First-principles data

[r2SCAN meta-GGA] Ni₂BiSe₃ [P3̄m1, trigonal]: theoretical band gap with spin-orbit coupling = 0.00 eV
[r2SCAN meta-GGA] Au3ZnSb2 [I4/mmm]: theoretical band gap with spin-orbit coupling = 0.00 eV
[r2SCAN meta-GGA] TlCu6O8I [Fm-3m]: theoretical band gap with spin-orbit coupling = 0.00 eV
[r2SCAN meta-GGA] Th9PaO20 [P-1]: theoretical band gap with spin-orbit coupling = 0.54 eV